DFT results

We ran SOGGA11 on AuCuO (space group Cmcm, #63) and found that its unit cell volume is 186.8 Å³ and its number of formula units Z is 4.
We ran MACE-MPA-0 (machine-learned potential) on LiSbS2 (space group C2/c, #15) and found that its unit cell volume (Z = 4) is 344.2 Å³.
We ran DFT (PBEsol) on MgCuF4 (space group P21/c) and found that its unit cell volume (Z = 2) is 134.2 Å³.
We ran r2SCAN meta-GGA on AlTaO4 (space group Cmmm, #65) and found that its unit cell volume (Z = 2) is 124.3 Å³.